| crystal | space group | method | result |
|---|---|---|---|
| CaRu2Ga5 | C2/m | PET-MAD-S 1.6 (machine-learned potential) | unit cell volume (16 atoms) 276.7 Å³ |
| AlInMgSe4 | No. 82 | DFT-r2SCAN | cell volume 384.0 Å³; number of atoms in the cell 14 |
| CaZn(CO3)2 | R-3 | rev-vdW-DF2 | volume of the conventional unit cell (hexagonal axes, 30 atoms) 324.0 Å³; volume per atom 10.80 Å³ |
| rock-salt columbium carbide | - | DFT-r2SCAN | unit cell volume (Z = 4) 89.82 Å³; volume per atom 11.23 Å³ |
| BaIrF6 | R-3 | DFT-r2SCAN | unit cell volume (hexagonal axes, Z = 3) 343.4 Å³ |
| AlPt5Nb2 | No. 47 | PET-OMat-S (machine-learned potential) | volume of the unit cell 127.7 Å³; number of atoms in the cell 8; volume per atom 15.97 Å³ |
| Nb2Ag2MgBaO8 | No. 147 | MACE-MPA-0 (machine-learned potential) | cell volume (Z = 1) 214.5 Å³ |
| CuTlSe2 | No. 122 | BEEF-vdW | volume of the unit cell (16 atoms) 441.4 Å³ |
| Ta3SI4Cl3 | No. 156 | HSE06+D3 | cell volume (Z = 1) 284.5 Å³ |
| MoMgNa2O4 | No. 31 | DFT-r2SCAN | conventional cell volume 204.0 Å³; number of atoms in the cell 16 |
| Sn3CuAu3 | No. 148 | DFT-r2SCAN | cell volume V (hexagonal axes, 42 atoms) 929.5 Å³ |
| La6S5 | No. 12 | r2SCAN+rVV10 | cell volume 601.3 Å³; number of atoms in the cell 22 |
| Cs2NaAsS4 | C2/m | r2SCAN+rVV10 | unit-cell volume (Z = 4) 991.0 Å³; volume per atom 30.97 Å³ |
| Mg2CaSb2 | No. 164 | SevenNet-l3i5+D3(BJ) (machine-learned potential) | volume of the conventional unit cell 137.7 Å³; number of atoms in the cell 5; volume per atom 27.54 Å³ |
| InPd5Ge | No. 129 | DFT-r2SCAN | unit cell volume 225.7 Å³; number of formula units Z 2; volume per atom 16.12 Å³ |
| PdTl2 | I4/mcm | DFT-r2SCAN | volume of the conventional unit cell (12 atoms) 270.2 Å³ |
| SnCu2BeTe4 | No. 121 | DFT-HSE06 | volume of the conventional unit cell 433.7 Å³; number of formula units Z 2 |
| Ga8Fe3Y3 | No. 71 | DFT-PBE | cell volume 489.7 Å³; number of atoms in the cell 28; volume per atom 17.49 Å³ |
| NaCl-type lithium iodide | - | PBE+D3(BJ) | cell volume (8 atoms) 204.2 Å³ |
| PdPt3SiGe3 | I4mm | DFT-r2SCAN | conventional cell volume 249.6 Å³; number of atoms in the cell 16; volume per atom 15.60 Å³ |
| Cd5Mg2S5Se2 | No. 160 | DFT-PBEsol | conventional cell volume (hexagonal axes, Z = 3) 831.8 Å³ |
| HfCo6Ge4 | No. 187 | DFT-PBEsol | unit-cell volume (Z = 1) 137.3 Å³ |
| InPd2Sr | No. 194 | DFT-r2SCAN | unit cell volume 189.7 Å³; number of atoms in the cell 8; volume per atom 23.71 Å³ |
| Ca3S2Se | P-3m1 | DFT-PBEsol | cell volume 140.2 Å³; number of formula units Z 1; volume per atom 23.36 Å³ |
| NbHfSr2O6 | No. 123 | DFT-PBE | unit-cell volume (10 atoms) 137.9 Å³ |
| AuAgPt2 | No. 10 | HISS | cell volume 64.14 Å³; number of formula units Z 1 |
| PRhF6 | R-3 | DFT-PBEsol | conventional cell volume (hexagonal axes) 302.5 Å³; number of atoms in the cell 24 |
| YAl2CNO | R-3m | DFT-PBEsol | unit cell volume (hexagonal axes, 36 atoms) 437.0 Å³ |
| NdTaO4 | P2/c | DFT-r2SCAN | conventional cell volume (Z = 2) 159.0 Å³; volume per atom 13.25 Å³ |
| CrCuNa2F7 | No. 62 | r2SCAN+U | volume of the unit cell 546.5 Å³; number of formula units Z 4 |
| InTi3N4 | No. 221 | PET-OMat-S (machine-learned potential) | cell volume (Z = 1) 84.09 Å³ |
| BiAuSr | No. 194 | PET-OMAD-S (machine-learned potential) | unit cell volume (Z = 2) 173.3 Å³ |